Computed values

formula  space group  functional  result  measured
TiMo5Ga2  P-4m2  r2SCAN  worst-axis resistivity scaling figure of merit ρ0 × λ 23.8 ×10⁻¹⁶ Ω m²  -
lawrencite (FeCl2)  R-3m, #166  MS2  m_spin(Fe) 3.51 Bohr magnetons  ordered moment = 4.5 μB (CdCl2 type, for Fe, extrapolated to 0 K)
Na2Se·5H2O  Cmcm, #63  r²SCAN+rVV10  CBM effective mass 0.40 m₀  -
Al7Cu2Ba3  R-3m, #166  r2SCAN  abs. cross section per particle volume (small sphere in water, 400–700 nm) 16 μm²/μm³; abs. cross section per particle volume (small sphere in water, 700–1350 nm) 4.9 μm²/μm³  -